Simulation summary

## ordered Sr2CuW0.8Mo0.2O6 (I4/m)
DFT-r2SCAN results
ΔEf: -2.48 eV per atom

## intermetallic BaZnIn (C2/m)
DFT-r2SCAN results
atomic volume: 29.6 Å³ per atom

## CaMgSc4O8 (calcium magnesium scandium oxide) (R3m)
DFT-r2SCAN results
bulk modulus B: 148 GPa

## BiAl2S4 (bismuth aluminum sulfide) (P4/nnc)
r2SCAN+rVV10 results
atomic volume: 24.0 Å³ per atom

## CsSrFe3O6 (P21)
r2SCAN+U results
stabilisation energy of the lowest-energy order found (collinear or non-collinear) with respect to the candidate's own magnetic order: 0.0 meV per magnetic atom
energy lowering due to spin noncollinearity with the structure frozen: 0.0 meV per magnetic atom
E(lowest collinear) − E(noncollinear): 0.0 meV per magnetic atom
stabilisation energy of non-coplanar magnetic order with respect to the lowest-energy planar or collinear order: 0.0 meV per magnetic atom
stabilisation of the most favourable collinear or non-collinear magnetic structure with respect to FM: 311 meV per magnetic atom
magnetization allowing for noncollinear spins: 0.00 T

## GdNiO2 (C2/m)
DFT-HSE06 results
atomic volume: 16.1 Å³ per atom

## BaHfSi3O9 (P-6c2)
DFT-r2SCAN results
n (E ⊥ c): 1.677
refractive index for light polarized along the c axis: 1.680

## Rb2Al2Sb2O7 (P-3m1)
DFT-r2SCAN results
shear modulus μ: 26.2 GPa
Young's modulus E: 67.1 GPa
negative ratio of transverse to axial strain: 0.28
calculated density: 4.10 g/cc
bulk modulus: 43.8 GPa
universal anisotropy index A^U: 2.6

## Na2TiO2F (C2/m)
r2SCAN+U results
atomic volume: 11.3 Å³ per atom

## SiSeS (P21/c)
DFT-HSE06 results
calculated bandgap: 3.54 eV

## ordered SrSe0.2S0.8 (C2/m), F(S) center, Wyckoff position 4i (0.2, 0, 0.3), at the chemical potential limit that most favours the defect
r2SCAN+rVV10 with HSE06 band edges results
remark: further charges may be stable
formation energy at the VBM for charge state +1: -1.99 eV
formation energy at the VBM for charge state 0: 1.25 eV

## Cs4TeO5 (I4)
DFT-r2SCAN results
formation energy relative to the convex hull: 0.0 meV per atom
cohesive energy: 3.46 eV per atom
calculated density: 5.15 g/cc
E_form (SOC): -1.530 eV per atom

## amorphous Zr3Si2
DFT-r2SCAN results
remark: a learned potential made the glass
mass density (ρ): 5.654 g/cc
⟨CN⟩: 11.757
bond length averaged over all bonds: 3.017 Å
per-atom formation energy: -0.624 eV per atom

## HfTa3Rh4 (Cm)
DFT-PBEsol results
calculated density: 14.79 g/cc
mean NN distance: 2.624 Å
length of lattice vector a: 5.739 Å
unit-cell parameter b: 9.096 Å
lattice constant c: 5.361 Å
angle between the a and c axes of the conventional cell: 114.6 deg

## intermetallic Ce3Pt4 (R-3)
DFT-r2SCAN results
atomic volume: 22.2 Å³ per atom

## Sr4P2Se (Fd-3m), at T = 600 K
r2SCAN+rVV10 results
Λ_median of heat-carrying phonons: 17 nm
median phonon group velocity (heat-carrying modes): 1.9 km s⁻¹
median τ of heat-carrying phonons: 7.8 ps

## Ba2SrBi2 (P4/mbm)
r2SCAN+rVV10 results
interband ε2 at 3 eV: 13
interband ε2 at 5 eV: 5.9

## MoCu2 (Fd-3m)
DFT (LDA) results
DOS within ~0.2 eV of EF: 0.800 states/eV per atom

## intermetallic ScMgAu4 (C2/m)
DFT-r2SCAN results
ρλ product along the least favorable axis: 14.1 ×10⁻¹⁶ Ω m²

## intermetallic Pd9Ni2Au (P4/mmm)
PBEsol+DMFT results
largest local d moment surviving at long times in the paramagnet: 0.835 μ_B
maximum short-time (τ = 0) d-shell moment: 1.054 μ_B

## Ba2HgTe2 (P4/nmm)
G0W0@r2SCAN (with r2SCAN's spin-orbit coupling added) results
calculated spin-orbit-corrected G0W0 minimum direct gap: 2.10 eV
calculated energy of the minimum direct gap above Eg in G₀W₀ with SO coupling: 0.35 eV

## TiAu6In2 (C2/m)
DFT-r2SCAN results
⟨q_Bader⟩(Ti): 1.58 e
⟨q_Bader⟩(Au): -0.55 e
⟨q_Bader⟩(In): 0.88 e

## Ce2MnO2Te2 (C2/m)
DFT-r2SCAN results
magnetic moment: 0.00 μB/atom

## Ca2HgCl6 (C2/m)
r2SCAN+rVV10 results
formation energy relative to the convex hull: 41 meV per atom
cohesive energy: 3.56 eV per atom
calculated density: 3.39 g/cc
E_form (SOC): -2.108 eV per atom